Computed values

SbICl2 (space group P-1); r2SCAN+rVV10; ΔH_f: -0.82 eV atom⁻¹
CeMg5As4 (space group P-3m1); r²SCAN; ΔH_f: -0.92 eV atom⁻¹
tetragonal Ba2YCu3O6; r2SCAN+rVV10; ΔH_f: -2.19 eV atom⁻¹
Ca2Zn2HfN4 (space group C2/m); r²SCAN; ΔH_f: -0.91 eV atom⁻¹
NiAl2 (space group P-62m); r²SCAN; ΔH_f: -0.44 eV atom⁻¹
tetragonal Sr2TaMoO6 (space group I4/m); HSE06; ΔH_f: -2.81 eV atom⁻¹
triclinic NaMn(OH)4 (space group P-1); r2SCAN+rVV10; ΔH_f: -1.47 eV atom⁻¹
monoclinic ordered W0.5Mo0.5O3 (space group P2_1/c); r2SCAN+U; ΔH_f: -2.05 eV atom⁻¹
DyRhBe (space group P63/mmc); PBE; ΔH_f: -0.60 eV atom⁻¹
tetragonal copper(I) vanadate (space group I-42m); r2SCAN+rVV10; ΔH_f: -1.36 eV atom⁻¹
LiSmS2 (space group R-3m); r2SCAN+rVV10; ΔH_f: -2.09 eV atom⁻¹
PtSe2, sheet; LDA; ΔH_f: -0.33 eV atom⁻¹
tetragonal manganese antimony nitride (space group P-4m2); r²SCAN; ΔH_f: -0.36 eV atom⁻¹
monoclinic Ba7B16O31 (space group C2); r²SCAN; ΔH_f: -2.85 eV atom⁻¹
orthorhombic CsP (space group P2_12_12_1); r2SCAN+rVV10; ΔH_f: -0.57 eV atom⁻¹
Cs2Ag2Cl (space group P4/mmm); r2SCAN+rVV10; ΔH_f: -0.81 eV atom⁻¹
Cu2CdSiS4 (space group Pmn21); r2SCAN+rVV10; ΔH_f: -0.64 eV atom⁻¹
LaOs4Sb12 (space group Im-3); r²SCAN; ΔH_f: -0.26 eV atom⁻¹
orthorhombic phosphorus oxybromide (space group Pnma); r2SCAN+D4; ΔH_f: -0.86 eV atom⁻¹; vs measured: formation enthalpy -458.6 kJ/mol (298.15 K)
rhombohedral NbMo2B6 (space group R-3m); r²SCAN; ΔH_f: -0.45 eV atom⁻¹
hexagonal NaCuZn3Te4 (space group P6_3mc); HSE06+D3; ΔH_f: -0.50 eV atom⁻¹
tetragonal strontium gallium tantalate (space group I4/m); r²SCAN; ΔH_f: -3.05 eV atom⁻¹
TaMo2WCN3 (space group P3m1); PBE; ΔH_f: -0.43 eV atom⁻¹
tetragonal Ti3Ge2 (space group P4/mbm); r²SCAN; ΔH_f: -0.70 eV atom⁻¹